Calculated properties

r²SCAN with HSE06's shift predicts that amorphous 55Ta2O5·45HfO2 (remark: a learned potential made the glass) has a calculated Tauc bandgap Eg of 4.695 eV and a refractive index at a wavelength of 633 nm of 2.121.

r²SCAN+rVV10 predicts that Te3Cl2 (P2_1/c) has an elastic stiffness C11 of 30.9 GPa, an elastic stiffness C12 of 7.3 GPa, an elastic stiffness C13 of 10.1 GPa, an elastic stiffness C22 of 56.8 GPa, an elastic stiffness C23 of 11.0 GPa and an elastic stiffness C33 of 33.7 GPa.

r²SCAN gives Th2Cu (I4/mcm) a L* of 90, an a* value of 0.00, a CIE 1976 b* coordinate of 1 and a CIELAB chroma C* of 1.

r²SCAN+rVV10 predicts that Cu2HgSiSe2S2 (C2) has a net spin moment of 0.0 Bohr magnetons per atom.